Simulation summary

Pd5 Pt3 (R-3m, #166) by DFT-r2SCAN => unit cell volume (hexagonal axes) 361.2 Å³, number of formula units Z 3
Li2LuYSe4 (P2/m) by DFT-r2SCAN => unit cell volume 181.4 Å³, number of formula units Z 1
TiCu3 (P4/mmm) by TM (remark: doubtful) => unit cell volume 51.51 Å³, number of formula units Z 1, volume per atom 12.88 Å³
Al3 As2 Sb1 (P3m1, #156) by DFT-PBEsol => unit cell volume 149.2 Å³, number of formula units Z 1
In3Te (Imm2) by HSEsol => unit cell volume 224.6 Å³, number of atoms in the cell 8, volume per atom 28.08 Å³
V2CrIr4Zn (P4/mmm) by DFT-r2SCAN => unit cell volume (8 atoms) 109.4 Å³
La3 Pd2 Sn4 (C2/m, #12) by DFT-r2SCAN => unit cell volume (Z = 2) 479.9 Å³
Ag1 Ba1 Bi1 (P6<sub>3</sub>/mmc, #194) by DFT-PBEsol => unit cell volume 191.3 Å³, number of atoms in the cell 6
D022 MoAl<sub>3</sub> by DFT-PBEsol => unit cell volume (Z = 2) 118.9 Å³
O2 Ti1 (I4/mmm, #139) by DFT-r2SCAN => unit cell volume 600.6 Å³, number of atoms in the cell 24
Ge1 Pd1 S3 (Pbam, #55) by rev-vdW-DF2 => unit cell volume (20 atoms) 440.2 Å³
Mg1 P2 Sn1 (I-42d, #122) by DFT-HSE06 => unit cell volume 398.9 Å³, number of formula units Z 4, volume per atom 24.93 Å³
Cu1 Sc1 Y1 (Pnma, #62) by DFT-r2SCAN => unit cell volume (Z = 4) 267.2 Å³, volume per atom 22.27 Å³
As4 Mg3 Zn3 (P-42m, #111) by DFT-PBE => unit cell volume 224.4 Å³, number of formula units Z 1
Al1 Be2 Li1 S4 (I-42m, #121) by DFT-r2SCAN => unit cell volume (16 atoms) 267.7 Å³, volume per atom 16.73 Å³
Ba3 Ga1 In2 Sr3 (P-62m, #189) by DFT-r2SCAN => unit cell volume 378.1 Å³, number of formula units Z 1, volume per atom 42.01 Å³
S2 Se4 Sn2 Zr1 (P-3m1, #164) by optB88-vdW => unit cell volume 231.6 Å³, number of atoms in the cell 9
Al1 As1 P1 Sb1 (Cm, #8) by DFT-PBEsol => unit cell volume (24 atoms) 574.9 Å³
Au5Ge (C2/m) by DFT-PBEsol => unit cell volume (Z = 2) 207.6 Å³, volume per atom 17.30 Å³
TaTiW5Mo (R3m) by PET-OMat-S (machine-learned potential) => unit cell volume (hexagonal axes, 24 atoms) 390.7 Å³
Ge1 Nb1 Si1 Ta1 (Pmm2, #25) by DFT-PBEsol => unit cell volume (8 atoms) 128.8 Å³, volume per atom 16.11 Å³
LiNbO3-type ZnTiO3 (R3c) by DFT-HSE06 => unit cell volume (hexagonal axes, 30 atoms) 306.9 Å³, volume per atom 10.23 Å³
Co3 Ta1 (I4/mmm, #139) by DFT-PBEsol => unit cell volume (8 atoms) 94.12 Å³, volume per atom 11.77 Å³
Ga1 Rh1 Y1 (Pnma, #62) by DFT-r2SCAN => unit cell volume 226.0 Å³, number of formula units Z 4
As3 Cd2 Rb5 (I4/mmm, #139) by PET-OMat-S (machine-learned potential) => unit cell volume 696.2 Å³, number of atoms in the cell 20
wurtzite MgSe (P63mc) by r²SCAN+rVV10 => unit cell volume 104.2 Å³, number of formula units Z 2
YbReB4 (Cmmm) by DFT-r2SCAN => unit cell volume (Z = 4) 242.9 Å³, volume per atom 10.12 Å³
Au1 I1 (P-3m1, #164) by PBEsol+D3(BJ) => unit cell volume 111.9 Å³, number of atoms in the cell 4
Ag1 Au1 Na2 Se2 (P-6m2, #187) by DFT-HSE06 => unit cell volume 138.8 Å³, number of formula units Z 1
Fe1 Te2 Tl1 (Fdd2, #43) by r²SCAN+rVV10 => unit cell volume (Z = 24) 2960 Å³
Be4 Cd1 S1 Se4 (I-4m2, #119) by DFT-r2SCAN => unit cell volume 371.4 Å³, number of formula units Z 2
O2 Pd1 Rb2 (Immm, #71) by DFT-r2SCAN => unit cell volume (Z = 2) 179.6 Å³